Computed values

Within r2SCAN, Th3In5 (Cmcm) is found to have an elastic modulus c44 of 33.4 GPa, an elastic modulus c55 of 33.0 GPa and an elastic modulus c66 of 27.0 GPa.
Sr3Ca5Mn3Fe5O24 (P1) was studied in r2SCAN+U, where its elastic modulus c11 equals 281 GPa, its elastic modulus c12 equals 104 GPa, its elastic modulus c13 equals 128 GPa, its elastic modulus c22 equals 266 GPa, its elastic modulus c23 equals 132 GPa and its elastic modulus c33 equals 256 GPa.
Within r2SCAN, K2HAsO4·6H2O (Cc) is found to have an elastic modulus c46 of 1.4 GPa.
Within r2SCAN, YCoSiN (P4/nmm) is found to have an elastic modulus c11 of 246 GPa, an elastic modulus c12 of 117 GPa, an elastic modulus c13 of 127 GPa, an elastic modulus c33 of 343 GPa, an elastic modulus c44 of 84.7 GPa and an elastic modulus c66 of 107 GPa.
Within r2SCAN, La2SiO4(CN2) (P-1) is found to have an elastic modulus c24 of 24.3 GPa, an elastic modulus c25 of 14.2 GPa, an elastic modulus c26 of 15.5 GPa, an elastic modulus c34 of 20.8 GPa, an elastic modulus c35 of 12.8 GPa and an elastic modulus c36 of -9.2 GPa.
Within r2SCAN+rVV10, Ba4Sb2O (P21/m) is found to have an elastic modulus c46 of -2.9 GPa.
Within r2SCAN, YScHg (P21/m) is found to have an elastic modulus c46 of 1.2 GPa.
Within r2SCAN+rVV10, Y3Se (R-3m) is found to have an elastic modulus c11 of 105 GPa, an elastic modulus c12 of 23.7 GPa, an elastic modulus c13 of 29.0 GPa, an elastic modulus c33 of 114 GPa, an elastic modulus c44 of 31.5 GPa and an elastic modulus c14 of 16.9 GPa.
Within r2SCAN+rVV10, C8H18Cl2N2O2Zn (P-1) is found to have an elastic modulus c24 of 0.8 GPa, an elastic modulus c25 of -0.3 GPa, an elastic modulus c26 of -1.7 GPa, an elastic modulus c34 of -1.5 GPa, an elastic modulus c35 of -0.2 GPa and an elastic modulus c36 of 0.8 GPa.
La6SnGe (P4/mmm) was studied in r2SCAN, where its elastic modulus c11 equals 67.0 GPa, its elastic modulus c12 equals 35.0 GPa, its elastic modulus c13 equals 33.1 GPa, its elastic modulus c33 equals 68.7 GPa, its elastic modulus c44 equals 29.2 GPa and its elastic modulus c66 equals 30.0 GPa.
Ca2MoN3 (P-1) was studied in r2SCAN, where its elastic modulus c24 equals -6.5 GPa, its elastic modulus c25 equals -7.4 GPa, its elastic modulus c26 equals 3.5 GPa, its elastic modulus c34 equals 16.8 GPa, its elastic modulus c35 equals 10.7 GPa and its elastic modulus c36 equals 6.3 GPa.
Within r2SCAN, Sc3IrO6 (R-3) is found to have an elastic modulus c11 of 285 GPa, an elastic modulus c12 of 140 GPa, an elastic modulus c13 of 166 GPa, an elastic modulus c33 of 261 GPa, an elastic modulus c44 of 67.1 GPa and an elastic modulus c14 of -1.4 GPa.
Within r2SCAN, La5Ir2O12 (C2/m) is found to have an elastic modulus c11 of 241 GPa, an elastic modulus c12 of 100 GPa, an elastic modulus c13 of 102 GPa, an elastic modulus c22 of 260 GPa, an elastic modulus c23 of 92.5 GPa and an elastic modulus c33 of 190 GPa.
Within r2SCAN+U, BaMgTiF7 (P21/c) is found to have an elastic modulus c11 of 86.8 GPa, an elastic modulus c12 of 48.5 GPa, an elastic modulus c13 of 40.2 GPa, an elastic modulus c22 of 98.7 GPa, an elastic modulus c23 of 37.5 GPa and an elastic modulus c33 of 115 GPa.
WRh5 (Cmmm) was studied in r2SCAN, where its elastic modulus c11 equals 449 GPa, its elastic modulus c12 equals 220 GPa, its elastic modulus c13 equals 210 GPa, its elastic modulus c22 equals 447 GPa, its elastic modulus c23 equals 202 GPa and its elastic modulus c33 equals 452 GPa.
Within r2SCAN, CdH2P2O7 (C2/c) is found to have an elastic modulus c44 of 34.6 GPa, an elastic modulus c55 of 38.2 GPa, an elastic modulus c66 of 28.1 GPa, an elastic modulus c15 of -34.8 GPa, an elastic modulus c25 of -2.6 GPa and an elastic modulus c35 of -7.4 GPa.